First-principles data

## amorphous Fe81B14Co5
r2SCAN results
remark: a learned potential made the glass; this method failed its lab check
lattice thermal conductivity at 300 K: 0.99 W/(m K)